Simulation summary

Calculations on MoCo2Al (P4/mmm, tetragonal) with DFT (PBEsol) (remark: doubtful) yield a total magnetic moment of 0.35 μB/formula unit.